DFT results

Q: What does PBEsol give for Mo$_{3}$NP (Cmcm, #63)?
A: The volume of the unit cell is 248.9 Å³, the number of atoms in the cell is 20 and the volume per atom is 12.45 Å³.

Task: estimate the r²SCAN-L result for LaAg3Al2 (P6/mmm).
Answer: volume of the unit cell (Z = 1) 122.7 Å³ and volume per atom 20.44 Å³